Within DFT (PBE), TbV6In4Ge2 (space group No. 191) is found to have a conventional cell volume of 231.7 Å³ and a number of atoms in the cell of 13.

Nb2Se5 (space group No. 25) was studied in DFT (PBEsol), where its conventional cell volume equals 357.4 Å³, its number of atoms in the cell equals 14 and its volume per atom equals 25.53 Å³.